| Formula | Space group | Case | Theory | Result |
|---|---|---|---|---|
| C14H12CoN2O10 | P-1 | at 8 GPa | SCAN | total magnetic moment per atom 0.00 μB per atom |
| Fd-3m ZnAl2O4(111) on P63/mmc MoS2(0001) | - | - | r²SCAN+rVV10 | minimum interfacial distance 2.27 Å |